Calculated properties

| Compound | Symmetry | Method | Remark | net moment m per formula unit [μ_B] |
|---|---|---|---|---|
| strontium zinc tungstate | I4/m | r2SCAN meta-GGA | - | 0.00 |
| K2TeOF4 | C2/c | r2SCAN meta-GGA | - | 0.00 |
| Ti3CTe | Cmcm | r2SCAN+rVV10 | - | 0.00 |
| NpSc2K3S6 | C2/m | r2SCAN meta-GGA | - | 0.00 |
| weberite CrMnNa2F7 | - | r2SCAN+U | - | 2.00 |
| BiAlK | P21/m | r2SCAN meta-GGA | - | 0.00 |
| Fe3MnTa4 | P4/mmm | r2SCAN meta-GGA | - | 2.94 |
| Rb3YF6 | I4/mmm | r2SCAN meta-GGA | - | 0.00 |
| Hf3SiO | Cmcm | r2SCAN meta-GGA | - | 0.00 |
| Nb2WAu2 | P4/nmm | r2SCAN meta-GGA | - | 0.00 |
| GaZnMn2Ge2 | Cmcm | AM05 | another spin order may be lower | 3.99 |
| CdCo3N | Pm-3m | DFT (PBE) | - | 3.22 |